TaC/HfO<sub>2</sub> (1.4 nm)/SiO<sub>2</sub> (0.5 nm) with 2 N in the oxygen plane and 3 Ru in the contact plane | PBE | gate voltage at threshold 0.0758 V | channel charge per unit area 12.9 10¹²/cm² | WF_eff 4.27 eV | interfacial work of separation 4.19 J m⁻²